Calculations on zinc-blende ZnS [F-43m] with PBEsol yield a volume of the unit cell (Z = 4) of 153.9 Å³.

Calculations on ZrPt₄Sn [F4̄3m] with HSE06 yield a volume of the unit cell of 417.9 Å³, a number of atoms in the cell of 24 and a volume per atom of 17.41 Å³.

Calculations on Re₂WMoTe₈ [Pm] with r²SCAN+rVV10 yield a volume of the unit cell of 312.5 Å³ and a number of atoms in the cell of 12.

With PBEsol, we obtain for Ta₃O₇F [Cmmm] a volume of the unit cell (Z = 2) of 264.6 Å³.

With r2SCAN, we obtain for Zn₄Sb₂O₉ [P3̄c1] a volume of the unit cell (30 atoms) of 328.5 Å³.

With PBEsol, we obtain for Ca3SiO [Imma] a volume of the unit cell (20 atoms) of 406.5 Å³ and a volume per atom of 20.32 Å³.

Calculations on BaPdZn₂ [Cmcm] with PBEsol yield a volume of the unit cell (16 atoms) of 359.5 Å³ and a volume per atom of 22.47 Å³.

Calculations on ScZrTi₂P₂ [I4mm] with TM yield a volume of the unit cell of 195.3 Å³ and a number of formula units Z of 2.

With PBEsol, we obtain for BaSrZnAsSb [Pm] a volume of the unit cell (Z = 2) of 318.3 Å³.

Calculations on Ta₆O₁₃ [C2/m] with SevenNet-0 (machine-learned potential) yield a volume of the unit cell of 524.7 Å³ and a number of formula units Z of 2.

Calculations on In₂Ga₂AsSb₃ [R3m] with MACE-MPA-0+D3(BJ) (machine-learned potential) yield a volume of the unit cell (hexagonal axes) of 725.3 Å³, a number of formula units Z of 3 and a volume per atom of 30.22 Å³.

Calculations on WMoS₄ [P6̄m2] with PET-OMAD-S+D3(BJ) (machine-learned potential) yield a volume of the unit cell of 98.40 Å³ and a number of formula units Z of 1.

Calculations on Mg₃Si₂GeAs₆ [P31m] with PBEsol yield a volume of the unit cell of 292.0 Å³, a number of formula units Z of 1 and a volume per atom of 24.33 Å³.

With mBEEF, we obtain for KSc₂F₇ [Cmmm] a volume of the unit cell of 288.8 Å³ and a number of atoms in the cell of 20.

Calculations on Sr₄V₃C₃Cl₄F₄ [Cmcm] with r2SCAN yield a volume of the unit cell (Z = 8) of 2386 Å³.

Calculations on Cu2BrI [R3m] with PET-OMat-S (machine-learned potential) yield a volume of the unit cell (hexagonal axes) of 307.3 Å³ and a number of atoms in the cell of 12.